formula; symmetry; functional; result
rhombohedral Ag3SCl; R3; r2SCAN+rVV10; magnetic moment per formula unit 0.00 μB
monoclinic bismuth cobalt gallium oxide (BiCo2GaO5); P2_1/c; r2SCAN+U+rVV10; net moment 0.00 μB/formula unit
orthorhombic Ti3Ta3Sn2 intermetallic; Pmm2; r2SCAN; magnetic moment 3.6 μB per formula unit
orthorhombic magnesium tetraboride; Pnma; PBE; total spin moment 0.00 μB per formula unit